{"formula": "triclinic C10H2F4O2S", "sg": "P-1", "xc": "PBEsol+D3(BJ)", "remark": "doubtful", "direction-averaged hole mass mh (harmonic mean) [m0]": 4.667}
{"formula": "orthorhombic Li4Mg2Cd2Bi3Sb", "sg": "Fmm2", "xc": "r²SCAN", "direction-averaged hole mass mh (harmonic mean) [m0]": 0.101, "largest normal-mode wavenumber at the simulation cell's Brillouin-zone center [cm^-1]": 307.6, "energy of mixing ΔE_mix (reference states: Li2MgCdBi2 and Li2MgCdSb2, both in space group P-4m2) [meV/atom]": 1.319}
{"formula": "TlZnF3", "sg": "Pm-3m", "xc": "r²SCAN", "direction-averaged hole mass mh (harmonic mean) [m0]": 1.715}
{"formula": "Ga2Al4P3Sb3", "sg": "P-4m2", "xc": "r²SCAN", "direction-averaged hole mass mh (harmonic mean) [m0]": 0.222}